First-principles data

xenotime-type lutetium phosphate by PBEsol -> conventional cell volume (Z = 4) 274.1 Å³